DFT results

Crystal	Symmetry	Functional	Result
GaAlO3	R-3	SevenNet-0 (machine-learned potential)	volume of the unit cell (hexagonal axes, Z = 6) 282.5 Å³; volume per atom 9.418 Å³
LaNi3PtIn6	Amm2	r2SCAN meta-GGA	conventional cell volume 425.9 Å³; number of atoms in the cell 22
tungsten oxytetrachloride	I4	SCAN	cell volume V 298.6 Å³; number of formula units Z 2; volume per atom 24.88 Å³
cesium aluminate	Fd-3m	PET-OMat-S (machine-learned potential)	conventional cell volume (Z = 8) 552.6 Å³
RaMnO(BO3)	P-6	r2SCAN+U+rVV10	cell volume V (7 atoms) 94.22 Å³; volume per atom 13.46 Å³
CoPd2Ni6	C2/m	EAM (force field)	volume of the conventional unit cell 214.6 Å³; number of atoms in the cell 18
Zr4C3O	R-3m	HSE06 hybrid DFT	volume of the conventional unit cell (hexagonal axes, 24 atoms) 305.8 Å³
MgNi2O4	I4_1/amd	r2SCAN meta-GGA	unit cell volume (Z = 4) 276.9 Å³; volume per atom 9.890 Å³